First-principles data

| Crystal | Symmetry | Functional | Calculated band gap [eV] |
|---|---|---|---|
| Eu₂NiO₄ | No. 139 | DFT-HSE06 | 0.00 |
| Na3TaSSe3 | R3m | DFT-HSE06 | 3.74 |
| Mg₂As₂O₇·2H₂O | No. 14 | DFT-HSE06 | 5.81 |
| Sn4S6TeSe | P3m1 | DD-r2SCANH | 1.63 |